Computed values

r2SCAN+U run on Co5AlO8 (space group R-3m) finished: net moment = 0.0 μB per atom
r2SCAN run on anatase (TiO2) finished: net moment = 0.0 μB per atom
r2SCAN run on Li3PaZr2Se6 (space group C2/m) finished: net moment = 0.0 μB per atom
r2SCAN run on YScHg (space group P2_1/m) finished: net moment = 0.0 μB per atom
r2SCAN run on ScZrVNi3 (space group R3m) finished: net moment = 0.3 μB per atom
r2SCAN+U run on Ni10Ge3O16 (space group R-3m) (remark: the magnetic order is undecided) finished: net moment = 0.3 μB per atom
r2SCAN+U run on Cs2NaPuCl6 (space group I4/m) finished: net moment = 0.5 μB per atom
r2SCAN run on Hf3ZrCrFeAl6 (space group R3m) (remark: the magnetic order is undecided) finished: net moment = 0.3 μB per atom